Formula  Symmetry  Functional  Remark  Volume scaling exponent of the magnetic moment  Bulk modulus of elasticity [GPa]
tetragonal TmCo4B4  P4_2/nmc  DFT-r2SCAN  4f moments left out  2.56  241
Sc2Co3Ni  R-3m  DFT-r2SCAN  -  1.14  139
HfTiCoIr  F-43m  DFT-r2SCAN  -  0.86  190
NbV6Mo  Amm2  DFT-r2SCAN  -  8.58  158
monoclinic V3CrC  C2/m  DFT-r2SCAN  -  10.8  180
cubic Eu4Bi3  I-43d  r²SCAN+rVV10  -  0.03  40.1
Sr2EuCu2RuO8  P4/mmm  DFT-r2SCAN  -  0.13  141
orthorhombic Hf4Mn3Ir  Pmmm  DFT-r2SCAN  -  1.53  107
orthorhombic La4SbAs2  Cmcm  r²SCAN+rVV10  -  2.71  56.9
rhombohedral CoPt2Sn4  R-3m  DFT-r2SCAN  -  1.78  106
TiMn2Rh3  P4/mmm  DFT-r2SCAN  -  0.29  184
tetragonal NiMn2N2  I4/mmm  DFT-r2SCAN  -  0.81  173
orthorhombic Co2NiGa2  Cmcm  DFT-r2SCAN  -  1.20  178
tetragonal TiFeAs  P4/nmm  DFT-r2SCAN  -  1.18  149
tetragonal ScTiAg4  P4/mmm  DFT-r2SCAN  -  1.71  108
cubic FeAl2  Fd-3m  DFT-r2SCAN  -  2.04  115